DFT results

Within DFT-r2SCAN, CaZn2TeO6 in R3 is found to have a powder d$_{eff}$ of 1.61 pm/V, a maximum SHG coefficient d for parallel pump and harmonic polarizations of 2.30 pm/V and a Miller δ of 0.072 pm/V. Within DFT-r2SCAN, vanadium molybdenum oxide (V$_2$MoO$_8$) in Cm, No. 8 is found to have a powder d$_{eff}$ of 8.17 pm/V, a maximum SHG coefficient d for parallel pump and harmonic polarizations of 13.2 pm/V and a Miller δ of 0.077 pm/V. Within DFT-r2SCAN, SmBO$_3$ (samarium borate) in P-1, No. 2 is found to have a powder d$_{eff}$ of 0.00 pm/V and a maximum SHG coefficient d for parallel pump and harmonic polarizations of 0.00 pm/V. Within DFT-r2SCAN, SnTa(PO4)3 in R3c is found to have a powder d$_{eff}$ of 1.21 pm/V, a maximum SHG coefficient d for parallel pump and harmonic polarizations of 1.84 pm/V and a Miller δ of 0.191 pm/V. LuYO$_4$ in Cm, No. 8 was studied in DFT-r2SCAN, where its powder d$_{eff}$ equals 0.76 pm/V, its maximum SHG coefficient d for parallel pump and harmonic polarizations equals 1.70 pm/V and its Miller δ equals 0.031 pm/V. La$_4$BaSi$_3$O$_{13}$ in P6$_3$, No. 173 was studied in DFT-r2SCAN, where its powder d$_{eff}$ equals 0.09 pm/V, its maximum SHG coefficient d for parallel pump and harmonic polarizations equals 0.21 pm/V and its Miller δ equals 0.006 pm/V. bismuth indium selenide (BiInSe$_3$) in R3m, No. 160 was studied in DFT-r2SCAN, where its powder d$_{eff}$ equals 45.7 pm/V, its maximum SHG coefficient d for parallel pump and harmonic polarizations equals 60.6 pm/V and its Miller δ equals 0.034 pm/V. gallium selenide (GaSe$_2$) in P1, No. 1 was studied in DFT-r2SCAN, where its powder d$_{eff}$ equals 146 pm/V, its maximum SHG coefficient d for parallel pump and harmonic polarizations equals 328 pm/V and its Miller δ equals 0.336 pm/V.